DFT results

r2SCAN+rVV10 gives Ca₃BiP [Pm-3m] an E_above_hull of 81 meV/atom, an atomization energy per atom of 3.69 eV/atom, a ρ_calc of 3.83 g cm⁻³ and a formation energy with SOC of -1.126 eV/atom.
r2SCAN+rVV10 gives C10H13NO2S [P-1] an E_above_hull of 207 meV/atom, an atomization energy per atom of 4.65 eV/atom and a ρ_calc of 1.40 g cm⁻³.
r2SCAN+rVV10 gives Rb₂AgTaTe₄ [Fddd] an E_above_hull of 0.0 meV/atom, an atomization energy per atom of 3.65 eV/atom, a ρ_calc of 5.37 g cm⁻³ and a formation energy with SOC of -0.745 eV/atom.
r2SCAN+rVV10 gives Rb₂CuHgCl₅ [Cmc2₁] an E_above_hull of 33 meV/atom, an atomization energy per atom of 2.90 eV/atom, a ρ_calc of 4.15 g cm⁻³ and a formation energy with SOC of -1.444 eV/atom.
r2SCAN+rVV10 predicts that LiTlSnBr₆ [P-31c] has an E_above_hull of 51 meV/atom, an atomization energy per atom of 2.82 eV/atom, a ρ_calc of 4.62 g cm⁻³ and a formation energy with SOC of -0.979 eV/atom.
r2SCAN+rVV10 gives Hg3PuTe2F6 [C2/m] an E_above_hull of 0.0 meV/atom, an atomization energy per atom of 3.51 eV/atom and a ρ_calc of 8.68 g cm⁻³.
r2SCAN gives K₆PbO₅ [I4mm] an E_above_hull of 38 meV/atom, an atomization energy per atom of 3.15 eV/atom, a ρ_calc of 3.87 g cm⁻³ and a formation energy with SOC of -1.290 eV/atom.
r2SCAN+U+rVV10 predicts that RbLaCo2Cl8 [R-3] has an E_above_hull of 94 meV/atom and a ρ_calc of 3.15 g cm⁻³.
r2SCAN+rVV10 gives Tl2AgIrCl6 [Fm-3m] an E_above_hull of 18 meV/atom, an atomization energy per atom of 3.26 eV/atom, a ρ_calc of 6.25 g cm⁻³ and a formation energy with SOC of -0.898 eV/atom.
r2SCAN+rVV10 gives Mg3HgSe4 [Pmn21] an E_above_hull of 30 meV/atom, an atomization energy per atom of 3.26 eV/atom, a ρ_calc of 4.57 g cm⁻³ and a formation energy with SOC of -1.140 eV/atom.
r2SCAN predicts that Ra₂LaCu₂TaO₈ [P4/mmm] has an E_above_hull of 0.0 meV/atom, an atomization energy per atom of 5.83 eV/atom, a ρ_calc of 8.64 g cm⁻³ and a formation energy with SOC of -2.592 eV/atom.
r2SCAN+rVV10 predicts that CmCl₅ [P-1] has an E_above_hull of 88 meV/atom, an atomization energy per atom of 3.52 eV/atom, a ρ_calc of 4.00 g cm⁻³, a total magnetic moment of 0.00 μB per formula unit and a formation energy with SOC of -1.721 eV/atom.
r2SCAN+rVV10 gives KSe₂I₄ [P1] an E_above_hull of 52 meV/atom, an atomization energy per atom of 2.18 eV/atom, a ρ_calc of 4.16 g cm⁻³ and a formation energy with SOC of -0.439 eV/atom.
r2SCAN+rVV10 predicts that UCl4F [I4/m] has an E_above_hull of 3 meV/atom, an atomization energy per atom of 4.36 eV/atom, a ρ_calc of 4.04 g cm⁻³ and a formation energy with SOC of -2.357 eV/atom.
r2SCAN+rVV10 gives RbCaNdCl₆ [P-31c] (remark: 4f levels left out) an E_above_hull of 60 meV/atom and a ρ_calc of 2.68 g cm⁻³.
r2SCAN+rVV10 gives C19H15N2P [P-1] an E_above_hull of 214 meV/atom, an atomization energy per atom of 5.23 eV/atom and a ρ_calc of 1.34 g cm⁻³.